DFT results

Bi6IrO12 in R3, no. 146 by r2SCAN => unit-cell volume (hexagonal axes) 961.0 Å³, number of formula units Z 3, volume per atom 16.86 Å³
Sc5GeTe4 in I4/m by r2SCAN => cell volume (Z = 2) 494.8 Å³, volume per atom 24.74 Å³
Rb2NaIrH6 in Fm-3m, no. 225 by r2SCAN+rVV10 => cell volume V 559.6 Å³, number of formula units Z 4
NaHfTi2N4 in R-3m, no. 166 by r2SCAN => unit cell volume (hexagonal axes) 263.5 Å³, number of atoms in the cell 24
TlNpWO6 in Cm, no. 8 by r2SCAN+U => conventional cell volume (Z = 4) 641.5 Å³
bismuth phosphide in P-6m2, no. 187 by PBE+D3(BJ) => unit cell volume 48.26 Å³, number of formula units Z 1
NaTcO(AsO4) in C2/c by HSE06 => volume of the conventional unit cell 393.6 Å³, number of atoms in the cell 32, volume per atom 12.30 Å³
CaAg2Se4 in I4_1/a, no. 88 by PBEsol => conventional cell volume 669.7 Å³, number of atoms in the cell 28, volume per atom 23.92 Å³
Mg17OsS18 in P4/mmm by r2SCAN+rVV10 => unit-cell volume (36 atoms) 620.3 Å³
CoPd2Ge4 in C2/m, no. 12 by PBEsol => unit cell volume (Z = 2) 215.5 Å³
MgHg4STe4 in Cm, no. 8 by r2SCAN => unit cell volume 664.8 Å³, number of atoms in the cell 20
silver tungsten sulfide in I-42m, no. 121 by r2SCAN => cell volume 357.0 Å³, number of atoms in the cell 14, volume per atom 25.50 Å³
Bi2CdO2Se2 in P4_2/nmc, no. 137 by r2SCAN+rVV10 => conventional cell volume 288.1 Å³, number of formula units Z 2, volume per atom 20.58 Å³
Fe2RhB2 in P4/mbm, no. 127 by r2SCAN => conventional cell volume (Z = 2) 95.60 Å³
V4Mo3Sn in P4/mmm, no. 123 by r2SCAN => unit-cell volume 119.8 Å³, number of formula units Z 1
Mn2AlTaO6 in Fm-3m, no. 225 by PBEsol (remark: not the ground state) => unit cell volume 435.7 Å³, number of atoms in the cell 40
SnSeS in P1, no. 1 by PBE+D3(BJ) => volume of the conventional unit cell (9 atoms) 216.8 Å³, volume per atom 24.09 Å³
tantalum diphosphide in C2/m, no. 12 by r2SCAN+SOC => conventional cell volume (12 atoms) 191.1 Å³
Cu7RuV8O32 in C2/m, no. 12 by r2SCAN => unit cell volume 1021 Å³, number of atoms in the cell 96, volume per atom 10.64 Å³
MgCoAu in Amm2, no. 38 by SevenNet-0 (machine-learned potential) => conventional cell volume 188.4 Å³, number of atoms in the cell 12
In2Ga2PSbAs2 in C2, no. 5 by PBE => unit cell volume (16 atoms) 435.4 Å³
Li3Hg2In3Se8 in P-4, no. 81 by LDA => unit cell volume (16 atoms) 417.0 Å³
manganese in P6_3/mmc, no. 194 by PET-MAD-S 1.6 (machine-learned potential) => cell volume V (6 atoms) 62.92 Å³
IrNiPd4 in Amm2, no. 38 by PET-OMat-S (machine-learned potential) => cell volume V (12 atoms) 174.4 Å³, volume per atom 14.53 Å³